Computed values

1T-TiSe$_{2}$ by HSE06 with spin–orbit coupling => intrinsic Seebeck coefficient at 300 K with DOS scattering 83 μV K⁻¹, intrinsic Seebeck coefficient at 600 K with DOS scattering 74 μV K⁻¹, intrinsic Seebeck coefficient at 900 K with DOS scattering 59 μV K⁻¹
monoclinic SrGa$_{2}$Al$_{3}$ (space group C2/m) by DFT (r2SCAN) => shortest Ga–Ga distance 2.51 angstrom, Ga–Al nearest-neighbor distance 2.58 angstrom, Sr–Ga nearest-neighbor distance 3.24 angstrom
monoclinic Nb$_{3}$N$_{2}$ (space group C2/m), (1 0 -1) surface by DFT (r2SCAN) => E$_{surf}$ 1.7 J/m²
monoclinic Ca$_{5}$(BO$_{3}$)$_{3}$F (space group Cm) by B3LYP => calculated smallest direct gap 6.22 eV
rhombohedral Zn$_{3}$Al$_{2}$SeS$_{5}$ (space group R3) by DFT (r2SCAN) => highest polar longitudinal optical phonon frequency 477 1/cm
orthorhombic Mg$_{11}$Cu$_{4}$In$_{9}$ (space group Cmmm), Mg 2p photoelectron line, reference: magnesium, in space group 194 by DFT (r2SCAN) => BE relative to E$_{F}$ 49.90 eV, core-level shift 0.40 eV, initial-state contribution to the binding energy shift 0.25 eV, screening contribution to ΔE$_{B}$ 0.15 eV
tetragonal CoNi$_{6}$Cu (space group P4/mmm) by DFT (r2SCAN) (remark: metallic, and in good metals electrons carry most of the heat) => B/G 2.20, longitudinal wave velocity 6.06 km s⁻¹, transverse acoustic velocity 3.22 km s⁻¹, v$_{m}$ 3.60 km s⁻¹, Debye temp. 488 K, theoretical minimum κ$_{L}$ 1.4 W/m·K
cubic TaMo$_{15}$ (space group Pm-3m), H$_\text{i}^{×}$, 32-atom cell by DFT (r2SCAN) => maximum host-atom displacement 0.077 angstrom
ZrMnC (space group P-62m) by DFT (r2SCAN) => ⟨ε$_{2}$^inter⟩ (800–2500 nm) 25
Au5Sn on ZnO(10-10) by r2SCAN with HSE06 band edges (remark: this method failed its lab check) => Schottky barrier to the conduction band 0.00 eV, Schottky barrier to the valence band 2.50 eV
Bi(TeO3)I (space group Pnma), ion: O, by: vacancy, directions: 1 by r2SCAN+D4 (on a learned potential's structures, which DFT didn't relax again where its forces were small, with any size correction from that potential's own relaxations) (remark: here with no correction for the supercell's size) => O vacancy migration barrier along the lowest-energy path 0.77 eV
tetragonal Y$_{2}$PtIn$_{8}$ (space group P4/mmm) by DFT (r2SCAN) => bandgap calculated with spin–orbit coupling (SOC) 0.00 eV